We ran PET-OMAD-S (machine-learned potential) on Hg₄S₂SeTe (space group Cm) and found that its unit-cell volume is 370.2 Å³, its number of atoms in the cell is 16 and its volume per atom is 23.14 Å³. When NaCoRh₂O₅ (space group Cmcm) is calculated with r2SCAN+U, the unit-cell volume is 381.2 Å³ and the number of atoms in the cell is 36. When TiV₂Ru (space group F4̄3m) is calculated with DFT-PBEsol, the unit-cell volume is 216.3 Å³ and the number of formula units Z is 4. We ran MACE-MPA-0 (machine-learned potential) on Pd₄Cu (space group Fmmm) and found that its unit-cell volume (Z = 4) is 297.2 Å³. We ran DFT-PBEsol on SiSn (space group I2₁3) and found that its unit-cell volume is 364.3 Å³ and its number of atoms in the cell is 16. When thortveitite-type Cd2As2O7 (space group C2/m) is calculated with CHGNet 0.3.0 (machine-learned potential), the unit-cell volume is 318.5 Å³, the number of atoms in the cell is 22 and the volume per atom is 14.48 Å³. When ScAu₂Al (space group P6₃/mmc) is calculated with revTPSS, the unit-cell volume (Z = 2) is 144.5 Å³. We ran r2SCAN+D3 on CaTe₂O₅ (space group P2₁/c) and found that its unit-cell volume (Z = 4) is 530.9 Å³. When Sr2Ag12Al5 (space group R-3m) is calculated with DFT (r2SCAN), the unit-cell volume (hexagonal axes) is 1095 Å³ and the number of atoms in the cell is 57. When MnCoPd3Ni3 (space group P-4m2) is calculated with SevenNet-l3i5 (machine-learned potential), the unit-cell volume is 103.5 Å³ and the number of atoms in the cell is 8. We ran MACE-MPA-0 (machine-learned potential) on Y₆Pd₂LiAg₃ (space group I4mm) and found that its unit-cell volume is 566.0 Å³ and its number of atoms in the cell is 24. When Nb₂O₅ (space group I4/mmm) is calculated with DFT-PBEsol, the unit-cell volume is 262.8 Å³ and the number of atoms in the cell is 14.